Calculations on HfNbN2 (Imma, orthorhombic) with PET-OMat-S (machine-learned potential) yield a volume of the conventional unit cell (32 atoms) of 363.3 Å³ and a volume per atom of 11.35 Å³. Calculations on Rb3K2CuP2 (R-3m, rhombohedral) with r2SCAN yield a volume of the conventional unit cell (hexagonal axes, 24 atoms) of 739.6 Å³. Calculations on Ru2GaBi (P21, monoclinic) with PBEsol yield a volume of the conventional unit cell (Z = 2) of 131.6 Å³. Calculations on PdPt (Imma) with MACE-MPA-0 (machine-learned potential) yield a volume of the conventional unit cell of 247.1 Å³ and a number of formula units Z of 8. With r2SCAN, we obtain for zinc monoantimonide (P-1, triclinic) a volume of the conventional unit cell (4 atoms) of 104.9 Å³. Calculations on TiSn3Se8 (R-3m, rhombohedral) with PBEsol yield a volume of the conventional unit cell (hexagonal axes, Z = 3) of 907.1 Å³ and a volume per atom of 25.20 Å³. With PBEsol, we obtain for barium selenate (F-43m, cubic) a volume of the conventional unit cell of 433.9 Å³ and a number of atoms in the cell of 24. Calculations on LiCuGa2Se2S2 (C2) with rev-vdW-DF2 yield a volume of the conventional unit cell (16 atoms) of 340.0 Å³. With PBEsol, we obtain for CrAl3 (I4/mmm, tetragonal) (remark: not the ground state) a volume of the conventional unit cell (16 atoms) of 229.1 Å³. Calculations on Sr3SbBO3 (P63/mmc, hexagonal) with r2SCAN yield a volume of the conventional unit cell of 338.2 Å³ and a number of formula units Z of 2. Calculations on Y2AlInI8 (P-1, triclinic) with LDA yield a volume of the conventional unit cell (12 atoms) of 458.8 Å³. With LDA, we obtain for cesium fluorosilicate (Fm-3m, cubic) a volume of the conventional unit cell of 630.8 Å³, a number of formula units Z of 4 and a volume per atom of 17.52 Å³.